Calculated properties

rhombohedral KTe3O6F (space group R-3) by r2SCAN+rVV10 => unit cell volume (hexagonal axes, Z = 6) 1055 Å³
monoclinic Ag3Zr2F14 (space group C2/m) by r2SCAN => unit cell volume (38 atoms) 577.2 Å³, volume per atom 15.19 Å³
monoclinic Fe4TeSe3S4 (space group Cm) by PBEsol => unit cell volume 366.2 Å³, number of atoms in the cell 24
AgPAsN (space group I212121) by PET-OMat-S (machine-learned potential) => unit cell volume (16 atoms) 275.7 Å³, volume per atom 17.23 Å³